| Crystal | Symmetry | Functional | Result |
|---|---|---|---|
| orthorhombic Sr₂AgCuBi₂ | #38 | r2SCAN | conventional cell volume 349.4 Å³; number of atoms in the cell 12 |
| trigonal Yb₆O₆Se₂S | #162 | HSE06 | unit cell volume 237.2 Å³; number of atoms in the cell 15 |
| cubic PtCuSb | #216 | r2SCAN | cell volume 226.4 Å³; number of atoms in the cell 12 |
| monoclinic Sn₂GeSi₅ | #8 | PBE | unit cell volume (16 atoms) 390.0 Å³; volume per atom 24.37 Å³ |
| rhombohedral TiF | #166 | r2SCAN+rVV10 | unit-cell volume (hexagonal axes) 155.3 Å³; number of formula units Z 6; volume per atom 12.94 Å³ |
| Y12Al7P | I4/mcm | r2SCAN | conventional cell volume 2072 Å³; number of formula units Z 4 |
| trigonal KCrTe₂ | #164 | r2SCAN | unit cell volume (Z = 1) 119.0 Å³ |
| orthorhombic ScAlTiO₅ | #62 | r2SCAN | conventional cell volume 361.3 Å³; number of atoms in the cell 32 |
| tetragonal Pb₂SSe | #129 | r2SCAN+rVV10 | conventional cell volume (8 atoms) 220.9 Å³ |
| tetragonal Co₂PdF₆ | #136 | r2SCAN+U | volume of the unit cell (18 atoms) 224.6 Å³ |
| trigonal AuAl₃P₄ | #156 | HSE06 | unit-cell volume (8 atoms) 165.1 Å³ |
| MgCa | Pm-3m | HSE06 | volume of the unit cell (Z = 1) 63.28 Å³; volume per atom 31.64 Å³ |
| orthorhombic Mn₃Ni₂AgP₃ | #38 | MACE-MPA-0 (machine-learned potential) | volume of the unit cell (Z = 2) 232.4 Å³ |
| TeO2 | P21/c | r2SCAN+rVV10 | volume of the unit cell 386.4 Å³; number of atoms in the cell 24 |
| rhombohedral LiYSeTe | #160 | rev-vdW-DF2 | unit cell volume (hexagonal axes, Z = 3) 304.3 Å³; volume per atom 25.36 Å³ |
| orthorhombic MgCd₂Te₃ | #36 | PBEsol | unit cell volume (24 atoms) 813.8 Å³; volume per atom 33.91 Å³ |
| tetragonal HfTaCN | #123 | PET-MAD-S 1.6 (machine-learned potential) | volume of the unit cell (Z = 1) 45.53 Å³ |
| monoclinic In₂GaAsSb₂ | #8 | PBEsol | volume of the unit cell 364.1 Å³; number of atoms in the cell 12; volume per atom 30.34 Å³ |
| rhombohedral Sn₂Si₂Ge | #160 | optB88-vdW | unit-cell volume (hexagonal axes) 821.5 Å³; number of formula units Z 6 |
| hexagonal InS | #186 | r2SCAN | volume of the conventional unit cell 110.6 Å³; number of atoms in the cell 4 |
| rutile SnO2 | P42/mnm | MS-B86bl | conventional cell volume 74.57 Å³; number of formula units Z 2; volume per atom 12.43 Å³ |
| rhombohedral Al₂PAs | #160 | PBE | unit-cell volume (hexagonal axes, 12 atoms) 265.9 Å³ |
| TaNb7C2N2 | Pm | PET-OMat-S (machine-learned potential) | volume of the unit cell (12 atoms) 169.1 Å³ |
| tetragonal MgNi₂Si₂ | #139 | PET-OMat-S (machine-learned potential) | unit cell volume (Z = 2) 141.8 Å³; volume per atom 14.18 Å³ |
| perovskite KCoF₃ | - | r2SCAN | unit-cell volume (5 atoms) 66.50 Å³ |
| orthorhombic PbSnS₂ | #38 | PET-OMat-S (machine-learned potential) | unit cell volume (8 atoms) 209.9 Å³ |
| cubic NaBa₂AlO₄ | #198 | HSE06 | cell volume V 551.7 Å³; number of atoms in the cell 32 |
| C3H4KN3OS3 | P-1 | r2SCAN+rVV10 | unit cell volume (60 atoms) 813.0 Å³; volume per atom 13.55 Å³ |
| hexagonal CaAg₂Al | #194 | PET-OMAD-S (machine-learned potential) | conventional cell volume 164.8 Å³; number of atoms in the cell 8 |
| double perovskite Ba₂ScTaO₆ | #225 | MACE-MPA-0 (machine-learned potential) | unit cell volume (40 atoms) 575.0 Å³ |
| orthorhombic Ti₅TaPt₆ | #65 | EAM (force field) | unit cell volume (Z = 2) 389.7 Å³; volume per atom 16.24 Å³ |
| In2GeSiO7 | Cm | r2SCAN | unit-cell volume (Z = 2) 275.0 Å³ |